Computed values

The (101) face of DyNi2Ge2 [I4/mmm, no. 139] (outermost layer half a plane of Dy, subsurface Ni) was studied in DFT (r2SCAN), where its outer atoms move out from slab middle (Dy) equals -0.38 Å.
Within r²SCAN+rVV10 with HSE06 band edges, Fm-3m LuN(100) on Fd-3m C(100), fit 3 is found to have a valence offset (film less substrate) of 1.62 eV and a conduction offset (film less substrate) of -2.62 eV.
Zn substituting for Mg (site 5 of 5) in Mg5In [C2] (1 in 50) was studied in DFT (PBEsol), where its substitution energy equals 0.16 eV.
LaY15O24 [C2, no. 5] was studied in DFT (r2SCAN), where its hole mass (at 3° from the normal to the bc plane) equals 3.9 m_e, its hole mass (at 3° from c) equals 6.3 m_e and its hole mass (along b) equals 10 m_e.
Within DFT (r2SCAN), Ga2Te5 [I4/m] is found to have a Frohlich coupling (hole) of 0.63 and a Frohlich coupling (electron) of 0.36.
ordered SrPd2As0.5P1.5 [P-4m2, no. 115] was studied in DFT (r2SCAN), where its field gradient Vzz (Sr) equals 0.56 ×10²¹ V/m², its field gradient's asymmetry (Sr) equals 0.14, its quadrupole coupling size (Sr) equals 4.11 MHz, its highest NQR line (Sr) equals 0.685 MHz, its field gradient Vzz (As) equals -14.4 ×10²¹ V/m² and its field gradient's asymmetry (As) equals 0.00.
The (21-30) face of Mn2Co3Si [P63/mmc, no. 194] was studied in DFT (r2SCAN), where its surface energy equals 2.22 J/m2.
Sc2Ni2Ge [C2/c, no. 15] was studied in DFT (r2SCAN), where its field gradient Vzz (Sc) equals 2.29 ×10²¹ V/m², its field gradient's asymmetry (Sc) equals 0.63, its quadrupole coupling size (Sc) equals 12.2 MHz, its highest NQR line (Sc) equals 2.50 MHz, its field gradient Vzz (Ni) equals 4.55 ×10²¹ V/m² and its field gradient's asymmetry (Ni) equals 0.20.
MoNi5Rh6 [Cmmm] was studied in DFT (r2SCAN), where its magnetisation equals 0.49 T and its spin polarisation at Fermi level equals -45 %.
Within DFT (r2SCAN), Y3Ir [Cmcm, no. 63] is found to have a lattice constant a of 3.897 Å, a lattice constant b of 12.23 Å, a lattice constant c of 9.129 Å, a density of 7.006 g/cm³, a mean distance to the nearest neighbour of 2.871 Å and a shortest distance from Y to its first shell of neighbours of 2.835 Å.
Within r²SCAN+rVV10, the CuRhO2(10-14)/cubic LaAlO3(110) interface is found to have a shortest distance across of 1.80 Å.
C24H19NO5S [P1] was studied in r²SCAN+rVV10, where its elastic constant (C24) equals 1.4 GPa, its elastic constant (C25) equals -0.1 GPa, its elastic constant (C26) equals 0.1 GPa, its elastic constant (C34) equals 3.6 GPa, its elastic constant (C35) equals 1.9 GPa and its elastic constant (C36) equals 1.0 GPa.
orthorhombic zinc silicon nitride was studied in HSE06 with spin-orbit coupling where it matters, at 300 K, where its density-of-states mass of the holes in HSE06 equals 3.52 mₑ.
Within DFT (r2SCAN), CuCoOS [P21/m, no. 11] is found to have a formation energy of -0.33 eV/atom.
Within DFT (r2SCAN), LaIrGa4 [Cmcm, no. 63] is found to have a resistivity times mean free path along worst axis of 36.1 ×10⁻¹⁶ Ω m².
ordered Hf0.75Zr0.25O2 [I-42m, no. 121] was studied in DFT (r2SCAN) (remark: signs depend on the cell's orientation), where its second-harmonic coefficient (d14) equals 0.49 pm/V.